Calculated properties

With r2SCAN+U, we obtain for CsCoMnF6 (space group C2/m, #12) a conventional cell volume of 569.2 Å³ and a number of atoms in the cell of 36.